Ba2Pt3AuGe4 (P-4m2)
functional: DFT (r2SCAN)
average Bader charge of Ba: 1.30 e
average Bader charge of Pt: -1.00 e
average Bader charge of Au: -0.63 e
average Bader charge of Ge: 0.26 e

La8YIn2 (Immm)
functional: DFT (r2SCAN)
average Bader charge of La: 0.44 e
average Bader charge of Y: 0.02 e
average Bader charge of In: -1.78 e

beryllium carbide (Fm-3m)
functional: DFT (r2SCAN)
average Bader charge of Be: 1.68 e
average Bader charge of C: -3.35 e

Ni3(PO4)(P2O7) (P2_1/c)
functional: r²SCAN+U
average Bader charge of Ni: 1.46 e
average Bader charge of P: 3.86 e
average Bader charge of O: -1.45 e

MgZn12 (I4/mmm)
functional: DFT (r2SCAN)
average Bader charge of Mg: 1.62 e
average Bader charge of Zn: -0.13 e

Li3AgS2 (Ibam)
functional: DFT (r2SCAN)
average Bader charge of Li: 0.89 e
average Bader charge of Ag: 0.21 e
average Bader charge of S: -1.44 e

Pt3GaB (R32)
functional: DFT (r2SCAN)
average Bader charge of Pt: -0.44 e
average Bader charge of Ga: 0.86 e
average Bader charge of B: 0.47 e

SrAg2AlSi (Imm2)
functional: DFT (r2SCAN)
average Bader charge of Sr: 1.39 e
average Bader charge of Ag: -0.65 e
average Bader charge of Al: 1.14 e
average Bader charge of Si: -1.22 e